DFT results

Calculations on Ba₂AgSn₇ in #115 with r2SCAN yield an abs. cross section per particle volume (small sphere in water, 400–700 nm) of 13 μm²/μm³ and an abs. cross section per particle volume (small sphere in water, 700–1350 nm) of 3.8 μm²/μm³.